DFT results

Crystal & Symmetry & System & Functional & δIS (Np, rel. to NpAl2) [mm/s] \\
\hline
Ba2NpS6 & P42/nmc & 237Np Mössbauer spectrum & r2SCAN+rVV10 & 1 \\